Crystal & Symmetry & Method & Isochoric heat capacity (50 K) [J/(mol K)] & Isochoric heat capacity (100 K) [J/(mol K)] & Isochoric heat capacity (200 K) [J/(mol K)] & Isochoric heat capacity (298 K) [J/(mol K)] & Isochoric heat capacity (600 K) [J/(mol K)] & Isochoric heat capacity (1000 K) [J/(mol K)] & experiment \\
\hline
NZP-type TlZr2(PO4)3 & - & r2SCAN & 68 & 142 & 241 & 301 & 391 & 425 & - \\
MgZnSe2 & I-42d, #122 & r2SCAN+rVV10 & 30.4 & 60.8 & 85.6 & 92.8 & 98.0 & 99.2 & - \\
Y2CoPdO6 & P21/c, #14 & r2SCAN+U & 25 & 78 & 157 & 196 & 234 & 244 & - \\
Cs2NaC6N9 & P63/m, #176 & r2SCAN & 121 & 194 & 263 & 302 & 367 & 405 & - \\
BaI2 & P-62m, #189 & r2SCAN+rVV10 & 53.4 & 68.1 & 73.2 & 74.1 & 74.7 & 74.7 & BaI2 (Pnma): heat capacity = 77 J/(mol K) (298 K) \\
C12H12Ag2N8Zn & P-421c, #114 & r2SCAN+rVV10 & 91 & 175 & 266 & 354 & 570 & 700 & - \\
Mg2FePtO6 & R3, #146 & r2SCAN+U & 16 & 61 & 145 & 189 & 231 & 243 & - \\
spinel Dy2CdS4 & - & r2SCAN+rVV10 & 51.1 & 103.6 & 148.4 & 161.7 & 171.5 & 173.6 & - \\
Ag2GaBO4 & I-4 & r2SCAN & 43.2 & 76.0 & 117.6 & 144.8 & 180.0 & 192.0 & - \\
SrRhIrO6 & P312, #149 & r2SCAN & 31.5 & 72.9 & 135.9 & 171.9 & 208.8 & 218.7 & - \\
Ba2ReO5 & Pnma & r2SCAN & 47.2 & 90.4 & 138.4 & 163.2 & 188.0 & 195.2 & - \\
Cs2ReCl6 & Fm-3m, #225 & r2SCAN+rVV10 & 92.7 & 153.9 & 198.9 & 211.5 & 221.4 & 223.2 & - \\
La3NiGaS7 & P63, #173 & r2SCAN & 78 & 174 & 253 & 276 & 293 & 298 & - \\
BiAl2Se4 & P4/nnc, #126 & r2SCAN+rVV10 & 61.6 & 107.8 & 147.0 & 160.3 & 170.8 & 172.9 & - \\
CaAl2Se2S2 & Cccm, #66 & r2SCAN & 43.4 & 92.4 & 137.9 & 155.4 & 169.4 & 172.9 & - \\
CaBiF6 & R-3, #148 & r2SCAN & 59.2 & 108.8 & 157.6 & 177.6 & 193.6 & 197.6 & - \\
BiCuZrS4 & Imma, #74 & r2SCAN & 50.4 & 104.3 & 149.1 & 161.7 & 171.5 & 173.6 & - \\
Cs4TeSe & P4/mmm, #123 & r2SCAN+rVV10 & 115.8 & 139.8 & 147.0 & 148.2 & 149.4 & 149.4 & - \\
ZrIr3B4 & P63/m, #176 & r2SCAN & 32.0 & 76.8 & 128.8 & 157.6 & 186.4 & 194.4 & - \\
AuSbSe & Cm, #8 & r2SCAN+rVV10 & 36.0 & 58.8 & 70.2 & 72.6 & 74.4 & 74.7 & - \\
MgZnSeS & P3m1, #156 & r2SCAN & 26.4 & 54.8 & 82.4 & 91.2 & 97.6 & 98.8 & - \\
TiAuAl & F-43m, #216 & r2SCAN & 15.3 & 38.4 & 61.2 & 68.1 & 73.2 & 74.1 & - \\
BaMnSnF6 & P3 & r2SCAN+U & 59.4 & 125.1 & 184.5 & 204.3 & 218.7 & 222.3 & - \\
TaRhGe & Pnma, #62 & r2SCAN & 20.1 & 45.9 & 64.8 & 69.9 & 73.5 & 74.4 & - \\
MnCoRhGa & F-43m, #216 & r2SCAN & 19.2 & 56.8 & 85.2 & 92.8 & 98.0 & 99.2 & - \\
La3FeO6 & Cmc21, #36 & r2SCAN+U & 40 & 101 & 175 & 208 & 237 & 245 & - \\
Na2VOF4 & C2/c, #15 & r2SCAN+U & 31.2 & 84.0 & 141.6 & 165.6 & 188.8 & 195.2 & - \\
Ca2NAt & R-3m, #166 & r2SCAN & 29.6 & 58.4 & 83.6 & 91.6 & 97.6 & 98.8 & - \\
SrCaAl2Si2N6 & P1, #1 & r2SCAN & 19 & 62 & 140 & 194 & 262 & 284 & - \\
MnFe3Al4 & P4/mmm & r2SCAN & 20.8 & 82.4 & 152.0 & 175.2 & 192.8 & 196.8 & - \\
Y6SeO12 & R-3, #148 & r2SCAN & 44 & 141 & 291 & 369 & 443 & 462 & - \\
BaCu2SiSeS3 & P1, #1 & r2SCAN & 68.0 & 117.6 & 163.2 & 180.0 & 194.4 & 197.6 & - \\